Computed values

r2SCAN+rVV10 run on ZnCr2Te4 in Fd-3m finished: field gradient's asymmetry (Te) = 0.00
r2SCAN+rVV10 run on Cl₆K₂Tc in Fm-3m, #225 finished: field gradient's asymmetry (Cl) = 0.01, quadrupole coupling size (Cl) = 27.1 MHz, highest NQR line (Cl) = 13.5 MHz
r2SCAN run on Na₂OSb₂Ti₂ in I4/mmm, #139, Mössbauer hyperfine parameters of 121Sb finished: field gradient's asymmetry (Sb) = 0.02
r2SCAN run on Hf2BSb in P63/mmc finished: field gradient's asymmetry (Sb) = 0.00, quadrupole coupling size (Sb) = 301 MHz, highest NQR line (Sb) = 90.4 MHz